DFT results

## D022-Ga$_3$Ti [No. 139], (001) facet, TiGa-terminated, with 2 Ga beneath and, on the other side, terminated by 2 Ga, with TiGa beneath
r2SCAN results
mean surface energy: 1.55 J/m²
mean tensile surface stress averaged over directions: 1.4 N/m